crystal & space group & method & remark & result \\
\hline
wurtz-stannite Ag$_2$CdGeS$_4$ & - & DFT (r2SCAN) & - & total spin moment per formula unit 0.00 μB \\
BaThTe$_4$ & P$\bar{1}$, triclinic & r2SCAN+rVV10 & - & total spin moment 0.00 μB/formula unit \\
Li$_2$Zn$_5$ & P6/mmm, hexagonal & r2SCAN+rVV10 & - & magnetic moment 0.00 μB/formula unit \\
CsUHfTe$_5$ & Pmma, orthorhombic & hybrid DFT (HSE06) & another spin order may be lower & total spin moment per formula unit 1.93 μB \\